Calculated properties

## Zr2Pd2CuAuIn2 (P-4m2)
r²SCAN results
Fermi-level DOS including spin-orbit effects: 0.39 per eV per atom

## RuULiO6 (P-31c, trigonal)
r²SCAN results
Ru quadrupolar coupling constant C_Q (absolute value): 9.72 MHz
frequency of the uppermost Ru NQR line: 2.91 MHz
V_zz(O): 6.29 ×10²¹ V/m²
η of the EFG at O: 0.37
O quadrupolar coupling constant C_Q (absolute value): 3.89 MHz
frequency of the uppermost O NQR line: 1.14 MHz

## CuAuF4 (P-1), (001) surface, ending in Au over F, from the bulk band edges
r²SCAN results
surface electron affinity (EA): 6.28 eV

## alpha-WSnO4
r²SCAN results
position of the strongest infrared absorption band: 512 cm^-1
infrared intensity I_IR of the strongest IR-active phonon: 2235 km/mol
total infrared intensity: 10636 km/mol
maximum polar-mode LO frequency ω_LO: 854 cm^-1

## Pu2ScCs3Se6 (C2/m, monoclinic)
r2SCAN+rVV10 results
DOS effective mass m_d* of the conduction band: 10 m_e
N_c at 300 K: 8.1e+20 cm⁻³
separation between the lowest conduction band and the next one of the same spin: 0.00 eV
energy of the opposite-spin conduction band minimum above the CBM: 0.50 eV
m_h: 0.75 m_e
hole density-of-states effective mass: 0.71 m_e

## Cs3TbF6 (Fm-3m), (100) surface, ending in half a plane of Cs over F, from the bulk band edges
r²SCAN results
remark: 4f levels left out
surface IP: 6.83 eV

## V2CuBaNa2O8 (C2/c, monoclinic), temperature: 300 K
r²SCAN results
phonon thermal conductivity: 1.8 W/mK
phonon thermal conductivity of the isotopically pure crystal: 1.8 W/mK
lattice thermal conductivity of a polycrystal with 100 nm grains: 1.5 W/mK
lattice contribution to the thermal diffusivity: 0.74 mm²/s
constant-volume volumetric heat capacity ρc_v: 2.42 MJ/(m³ K)
heat-capacity-weighted phonon–phonon linewidth in per cent of frequency: 3.8

## Ba2MgTeO6 (Fm-3m), (111) surface, ending in half a plane of Mg over BaO3
r²SCAN results
shift of the outer Mg atoms toward the vacuum, relative to the slab midplane: -0.58 Å

## Ga2Cu3Sb3 (P1, triclinic)
r2SCAN+rVV10 results
calculated bandgap energy: 0.00 eV

## Au2SnGeBr6 (R-3)
r²SCAN results
remark: doubtful: the cell's symmetry or starting geometry may have kept it from a lower structure; without LO-TO splitting
maximum zone-center phonon frequency (no LO-TO splitting): 156 cm^-1

## γ-TiAl (P4/mmm), +0.5% uniaxial strain along [001]
SCAN+rVV10 results
mean density of states in a window of roughly ±0.2 eV centred on E_F: 0.759 states/eV per atom
average v_F: 4.171 10⁵ m/s
strain energy: 0.221 meV per atom
uniaxial normal stress (compression negative): 0.792 GPa

## MgBaPH (P63mc, hexagonal), biaxial ε_∥ = -1%, (0001) plane
EV93 results
orientationally averaged electronic relative permittivity ε_r,∞: 6.092
n_∞ (orientational average): 2.468

## YBaNaCl6 (P-31c, trigonal)
r2SCAN+rVV10 results
energy above the ground-state hull: 49 meV per atom
E_coh per atom: 4.38 eV atom⁻¹
mass per unit volume: 2.80 g/cm3

## Pnma MoO3(100)/Pnma Na2S5(011) junction
r2SCAN+rVV10 results
work of separation: 0.28 J/m2
minimum distance across the interface d_min: 2.47 Å
interface dipole potential: 1.95 eV

## C10H6CdN12 (I41/amd, tetragonal)
r2SCAN+rVV10 results
DOS effective mass m_d* of the conduction band: 5.8 m_e
N_c at 300 K: 3.5e+20 cm⁻³
energy offset of the second conduction band from the first: 0.00 eV
m_h: 15 m_e
hole density-of-states effective mass: 18 m_e
valence band effective density of states N_v at 300 K: 1.9e+21 cm⁻³

## L12 Fe3Pt (Pm-3m), -1.5% biaxial strain in the (111) plane
PBEsol results
lowest ω_opt(Γ) (< 0 if imaginary): 148.4 cm^-1

## SnBaTeO6 (P-6c2, hexagonal)
vdW-DF2 results
C13: 40.55 GPa
C33: 92.39 GPa
C44: 26.72 GPa
Poisson's ratio (Voigt–Reuss–Hill average): 0.310
isotropic aggregate V_P: 4.883 km/s
transverse elastic wave velocity in the polycrystal: 2.564 km/s

## Mo3La4O12 (P-1, triclinic)
r2SCAN+U results
shear elastic modulus: 72 GPa
modulus of elasticity: 187 GPa

## Fr3VOF5 (I4mm)
HSE06 results
calculated bandgap energy: 4.11 eV

## I4/mmm Ba2ZrO4(001)/F-43m AlSb(110) junction
r2SCAN+rVV10 results
work of separation: 0.77 J/m2
minimum distance across the interface d_min: 1.77 Å
interface dipole potential: -3.20 eV

## Amm2 KNbO3(010)/P-4m2 InGaSb2(100) [zincblende (110)] junction
r2SCAN+rVV10 results
work of separation: 0.49 J/m2
minimum distance across the interface d_min: 1.85 Å
interface dipole potential: -0.79 eV

## Ga2MgSe2STe (P1, triclinic)
PBEsol+D3(BJ) results
remark: doubtful
hole eff. mass (directional harmonic avg.): 0.422 m_e

## double perovskite NbDySr2O6, Li_Sr center
HSE06 results
remark: 4f levels left out
charge-state transition level (1+/1-) referenced to the VBM: 0.97 eV
charge-state transition level (1+/1-) under the CBM: 3.90 eV

## GeSi7 (Cmm2, orthorhombic)
PBEsol results
K_0: 83 GPa

## Sr3Al3Ge2TaO14 (P321)
HSE06+BSE results
E_b (lowest direct exciton): 1.116 eV
lowest bright exciton energy: 4.841 eV
refractive index n at 589 nm with electron-hole interaction: 1.875

## Mg2CaSr4 (R-3m, rhombohedral)
r²SCAN results
mean Bader charge on strontium atoms: 0.87 e
mean Bader charge on calcium atoms: 1.05 e
mean Bader charge on magnesium atoms: -2.26 e

## Sn4TeS7 (P3m1, trigonal), biaxial ε_∥ = -1.5%, (0001) plane
r2SCAN+D3(BJ) results
ε_zz (z normal to the (0001) plane): 1.230 %

## Cs2LiMnO4 (Cmc21)
r2SCAN+U shifted to the HSE06 gap results
real part of the refractive index for E ∥ a at 589 nm: 1.87
RI at 589 nm (along b): 1.83
n (E ∥ c, λ = 589 nm): 1.86

## PaNi2TeO8 (Cmmm, orthorhombic)
r2SCAN+U results
Ni 3d PDOS at E_F (states/eV/Ni atom): 0.27
Pa 6d PDOS at E_F (states/eV/Pa atom): 0.014
Pa 5f PDOS at E_F (states/eV/Pa atom): 0.22
Te 5s PDOS at E_F (states/eV/Te atom): 0.002
Te 5p PDOS at E_F (states/eV/Te atom): 0.007
O 2p PDOS at E_F (states/eV/O atom): 0.24

## TaMgB4 (P6/mmm, hexagonal)
r²SCAN results
V_zz(Mg): 0.33 ×10²¹ V/m²
η of the EFG at Mg: 0.00
Mg quadrupolar coupling constant C_Q (absolute value): 1.57 MHz
frequency of the uppermost Mg NQR line: 0.470 MHz
V_zz(Ta): 7.90 ×10²¹ V/m²
η of the EFG at Ta: 0.00

## YSbO2S (P21/m, monoclinic)
r2SCAN shifted to the HSE06 gap results
direct-transition absorption onset at α = 1 × 10⁴ cm⁻¹: 3.57 eV
calculated optical absorption onset relative to E_g: 0.75 eV
direct-transition absorption onset at α = 10 × 10⁴ cm⁻¹: 3.83 eV
α_direct at λ = 589 nm: 0.00 per μm
limiting efficiency of a 0.5-micrometre-thick solar cell based on the direct absorption spectrum: 0.8 %

## Rh2Ca3As4 (C2/m, monoclinic)
r²SCAN results
CIE L*: 76
CIELAB a*: 1
CIELAB b*: 4
chroma (C*_ab): 4